First-principles data

crystal, symmetry, case, functional, result
triclinic Sc2Si4O11, P-1, under 3 GPa, r²SCAN+D3(BJ), calculated VBM–CBM gap 4.76 eV
triclinic C10H11BrN4, P-1, -, r²SCAN+rVV10, atomic volume 10.1 A^3/atom
monoclinic Na2YSbTe4, P2/m, -, MACE-MPA-0 (machine-learned potential), lowest zone-center optical phonon frequency (negative if imaginary) 36.30 cm-1
C26H34I2N6Ni, P-1, -, r²SCAN+rVV10 shifted to the HSE06 gap, refractive index at 589 nm in a direction 42° from the a axis 1.68; real part of the refractive index at 589 nm with the electric field 21° off the b axis 1.83; n(589 nm) at 34° from c 1.89
triclinic Sc3MgZr4, P-1, -, DFT (r2SCAN), unscreened free-electron (Drude) plasma energy 2.06 eV; unscreened plasma energy (minimum over polarisation directions) 1.77 eV; lowest bulk plasmon energy 14.22 eV; Q_LSP (−ε′/ε″) at 633 nm 0.08; solar absorptance of an opaque sample 40 %; light transmittance τv of a 10 nm layer 22 %
C16H12N2O8, P-1, "N vacancy, site 2i at 0.23 0.19 0.63", r²SCAN+rVV10 with HSE06 band edges, zero-phonon line for hole capture in charge state -1 2.90 eV; relaxation energy for hole capture in charge state -1 0.34 eV; mean phonon energy ħω for hole capture at q = -1 106 meV; PL peak position for radiative hole capture by the -1 charge state 2.56 eV; 300 K emission peak width (FWHM) for capture of a VBM hole by the -1 charge state 0.45 eV
PbSb2O6-type MnSb2O6, -, -, r²SCAN+U, nearest-neighbour bond length d(Sb–O) 1.99 Å; nearest-neighbour bond length d(Mn–O) 2.25 Å
tetragonal CuGa2AsS2, I-4m2, -, DFT (r2SCAN), bulk modulus B 80 GPa
orthorhombic TlSrInF6, Imma, -, DFT (r2SCAN), hole eff. mass (a direction) 2.3 m0; hole effective mass along c 6.4 m0; b-axis hole effective mass 10 m0
tetragonal ordered V2Te0.25Se0.75, I4mm, -, HSE06+D3(BJ), DOS within ~0.4 eV of EF 0.533 states/eV per atom; mixing energy relative to V2Se and V2Te in the P4/nmm structure 12.55 meV atom⁻¹
monoclinic RbNb2PS10, Pc, -, DFT (r2SCAN), specific heat at constant volume at 298 K 0.481 J/(g K)
Zr3Ta2C5, R-3m, -, DFT (r2SCAN), u_rms of Zr along c at 298 K 0.051 Å; rms vibrational amplitude of zirconium in a direction perpendicular to c at 298 K 0.049 Å; u_rms of Ta along c at 298 K 0.049 Å; rms vibrational amplitude of tantalum in a direction perpendicular to c at 298 K 0.055 Å; u_rms of C along c at 298 K 0.058 Å; rms vibrational amplitude of carbon in a direction perpendicular to c at 298 K 0.059 Å